Crystal; Space group; Case; Method; Result
Ag2CuF6H; Pmn2_1, #31; -; r²SCAN; "H–F nearest-neighbor distance 1.01 Å; Cu–F nearest-neighbor distance 1.86 Å; Ag–F nearest-neighbor distance 2.21 Å"
Hf3Mn2Pd; P4/mmm, #123; -; SevenNet-0 (machine-learned potential); lowest Γ-point phonon frequency excluding acoustic modes (imaginary reported as negative) 46.62 cm⁻¹
La2OS2; Pnma, #62; -; r²SCAN; "shear modulus 29.1 GPa; elastic modulus 75.8 GPa; Poisson's ratio ν 0.30; D_calc 5.09 g/cm3; bulk modulus (K) 60.3 GPa; universal anisotropy index A^U 0.49"
AlGeNi3; P-1, #2; -; r²SCAN; "unscreened Drude plasma energy 3.77 eV; minimum unscreened ħω_p over polarizations 2.90 eV; lowest bulk plasmon energy 18.93 eV; −Re(ε)/Im(ε) at a wavelength of 633 nm 0.16; solar energy absorption of an opaque layer 43 %; visible light transmittance of a 10 nm film 30 %"
AsTiZr(101) surface; I4/mmm, #139; half a layer of Zr termination above Ti and, on the other side, half a layer of Zr termination above As; r²SCAN; "surface energy γ̄ (mean of top and bottom surfaces) 2.12 J m-2; average isotropic surface stress (positive = tensile) 2.5 N/m"
In2Se6Zn3; R3, #146; indium antisite on the zinc site; DD-RSH-CAM; "(+/0) defect level above the top of the valence band 2.29 eV; (+/0) defect level below the bottom of the conduction band 0.02 eV"
H3O8VY3; P2_1/m, #11; -; r2SCAN+U; "dE_g/dP -14.3 meV/GPa; calculated band gap volume deformation potential 1.75 eV; calculated hydrostatic deformation potential of the lowest direct gap (dE/d ln V) 1.72 eV; relative change in magnetic moment per unit volumetric strain, (dM/M)/(dV/V) 0.28; bulk modulus (K) 123 GPa"
Ba3SrO4; Pm-3m; +1.5% shear strain between [110] and [001]; LDA; calculated band gap E_g 1.80 eV
BaGe3S9Sr2; P-1, #2; -; r2SCAN+rVV10; "mean net atomic charge of Ba from Bader analysis 1.55 e; mean net atomic charge of Sr from Bader analysis 1.58 e; mean net atomic charge of Ge from Bader analysis 1.45 e; mean net atomic charge of S from Bader analysis -1.01 e"
MgF2(101)/Ru(0001) interface; -; -; r2SCAN+rVV10; interface distance d_int 2.21 Å
BiO6Y3; Cmc2_1, #36; -; r²SCAN; "calculated direct gap E_g^dir 2.14 eV; calculated SOC-corrected band gap 1.80 eV"
Ga4Pt3RhSr2; P-4m2, #115; -; r²SCAN; "Sr 4d contribution to N(E_F) in states per eV per Sr atom 0.32; Rh 4d contribution to N(E_F) in states per eV per Rh atom 0.28; Pt 5d contribution to N(E_F) in states per eV per Pt atom 0.21; Ga 4s contribution to N(E_F) in states per eV per Ga atom 0.068; Ga 4p contribution to N(E_F) in states per eV per Ga atom 0.41"